According to DFT (PBE), tetragonal AgIn₂S₄ [I4/mmm, No. 139] has a volume of the unit cell of 329.7 Å³ and a number of formula units Z of 2.
According to rVV10, tetragonal Zr₄Ti₄ZnAg₃ [I4mm, No. 107] has a volume of the unit cell of 463.6 Å³ and a number of formula units Z of 2.
According to WC, tetragonal LaYAuZn [P4mm, No. 99] has a volume of the unit cell of 94.83 Å³, a number of atoms in the cell of 4 and a volume per atom of 23.71 Å³.
At the r2SCAN+rVV10 level, rhombohedral Hf₃N₄ [R3̄m, No. 166] shows a volume of the unit cell (hexagonal axes) of 249.9 Å³ and a number of atoms in the cell of 21.
At the DFT (PBEsol) level, monoclinic Sn₂GeO₃ [C2/c, No. 15] shows a volume of the unit cell (24 atoms) of 370.0 Å³ and a volume per atom of 15.42 Å³.
At the MACE-MPA-0 (machine-learned potential) level, Ti2N2S [Cmc21] shows a volume of the unit cell (20 atoms) of 369.7 Å³ and a volume per atom of 18.48 Å³.
At the HSE06 hybrid DFT level, trigonal Li₃YSc₂S₃Te₃ [P31m, No. 157] shows a volume of the unit cell of 295.9 Å³ and a number of formula units Z of 1.
According to DFT (PBEsol), tetragonal Nb₂WSi₂ [P4/mbm, No. 127] has a volume of the unit cell of 150.6 Å³ and a number of atoms in the cell of 10.
According to PBE+U, rhombohedral Ba₃Cr₂O₈ [R3̄m, No. 166] has a volume of the unit cell (hexagonal axes) of 628.3 Å³ and a number of atoms in the cell of 39.
According to r2SCAN meta-GGA, tetragonal Li₄CaMo₃O₁₂ [I4̄2d, No. 122] has a volume of the unit cell (80 atoms) of 942.4 Å³ and a volume per atom of 11.78 Å³.
At the DFT (PBEsol) level, tetragonal CaWS₄ [I4₁/a, No. 88] shows a volume of the unit cell (Z = 4) of 559.8 Å³.
At the r2SCAN meta-GGA level, orthorhombic Ti₃Ni₃In₂Ga [Amm2, No. 38] shows a volume of the unit cell (Z = 2) of 272.2 Å³ and a volume per atom of 15.12 Å³.
According to HSEsol, LaNb3O9 [Pna21] has a volume of the unit cell (52 atoms) of 614.6 Å³ and a volume per atom of 11.82 Å³.
At the r2SCAN meta-GGA level, rhombohedral W₄C₃ [R3̄m, No. 166] shows a volume of the unit cell (hexagonal axes) of 236.6 Å³ and a number of atoms in the cell of 21.
According to r2SCAN meta-GGA, LiCu2S2 [P3m1] has a volume of the unit cell of 231.9 Å³, a number of atoms in the cell of 15 and a volume per atom of 15.46 Å³.
At the r2SCAN+U level, orthorhombic PbHgMnO₄ [Imma, No. 74] shows a volume of the unit cell of 401.0 Å³ and a number of formula units Z of 4.
According to r2SCAN meta-GGA, B2 RhGa [Pm3̄m, No. 221] has a volume of the unit cell (2 atoms) of 27.16 Å³ and a volume per atom of 13.58 Å³.
At the r2SCAN meta-GGA level, triclinic Ba₂PN₃ [P1̄, No. 2] shows a volume of the unit cell of 206.8 Å³ and a number of formula units Z of 2.
At the DFT-LDA level, tetragonal AuInSe₂ [P4̄m2, No. 115] shows a volume of the unit cell of 108.5 Å³, a number of formula units Z of 1 and a volume per atom of 27.12 Å³.
According to r2SCAN meta-GGA, orthorhombic Y₃CSb [Cmcm, No. 63] has a volume of the unit cell (20 atoms) of 473.2 Å³.
According to r2SCAN meta-GGA, Au3In2 [P-3m1] has a volume of the unit cell of 106.3 Å³ and a number of atoms in the cell of 5.
According to HSE06 hybrid DFT, rhombohedral Sr₂PtPd₃ [R3̄m, No. 166] has a volume of the unit cell (hexagonal axes, Z = 3) of 364.9 Å³.
According to r2SCAN meta-GGA, In4Ga3AlP8 [P-4m2] has a volume of the unit cell (16 atoms) of 366.0 Å³.
According to r2SCAN meta-GGA, monoclinic La₅O₄(SeO₃)₂Br₃ [C2/m, No. 12] has a volume of the unit cell (Z = 2) of 764.4 Å³.